DFT results

Crystal & Symmetry & System & Method & Result \\
\hline
Rb2KCrBr6 & P21/c & - & r²SCAN+U+rVV10 & first-neighbor distance r(Cr–Br) 2.52 Å; first-neighbor distance r(K–Br) 3.12 Å; first-neighbor distance r(Rb–Br) 3.39 Å \\
ZnP3O9 & Cc, no. 9 & - & r2SCAN meta-GGA & first-neighbor distance r(P–O) 1.49 Å; first-neighbor distance r(Zn–O) 2.04 Å \\
ZnGeAsP & Cc & holes & HSE06 + SOC & highest power factor normalised by the relaxation time at 300 K 11 ×10¹⁰ W/(m K² s); highest power factor normalised by the relaxation time at 600 K 35 ×10¹⁰ W/(m K² s); highest power factor normalised by the relaxation time at 900 K 67 ×10¹⁰ W/(m K² s) \\
ordered Mg0.5Hg0.25Zn0.25S & I-42m, no. 121 & (100) facet, 14.2 Å thick & WC & surface ionization energy 5.36 eV \\